Computed values

With DFT (LDA), we obtain for 2H-ZnS a unit cell volume (4 atoms) of 73.99 Å³.